Computed values

With GGA-PBE, we obtain for the As1 In3 P1 Sb1 (11-20) surface (P3m1) (6.5 Å film) a calculated electronic band gap of 0.42 eV.